Computed values

1. MgAgN in No. 194: DFT-PBEsol cell volume V (6 atoms) 83.46 Å³, volume per atom 13.91 Å³
2. Al₃Pt₄Ti in No. 139: rVV10 cell volume V (Z = 2) 247.9 Å³
3. PdCo₂Si₂ in No. 127: SevenNet-0 (machine-learned potential) cell volume V 119.3 Å³, number of atoms in the cell 10, volume per atom 11.93 Å³
4. LiNi4O5 in C2/m: r2SCAN+U cell volume V 177.4 Å³, number of formula units Z 2
5. AgKO₂ in No. 15: DFT-r2SCAN cell volume V (Z = 4) 314.4 Å³, volume per atom 19.65 Å³
6. Ni₅Co₆Fe in No. 71: MEAM (force field) cell volume V (Z = 2) 266.5 Å³
7. Sn₃Ge₂C in No. 119: mBEEF cell volume V (Z = 2) 290.5 Å³
8. TiSeTe in No. 187: DFT (LDA) cell volume V 134.9 Å³, number of formula units Z 2, volume per atom 22.48 Å³
9. Si₂GeC in No. 12: DFT-PBEsol cell volume V 243.3 Å³, number of atoms in the cell 16
10. AlCo₂Mo in No. 123: SevenNet-l3i5 (machine-learned potential) cell volume V (4 atoms) 49.81 Å³
11. NaHg4As3 in P4/mmm: DFT-PBE cell volume V (8 atoms) 202.8 Å³
12. Bi3InTe4 in R-3m: vdW-DF3-opt2 cell volume V (hexagonal axes) 1610 Å³, number of atoms in the cell 48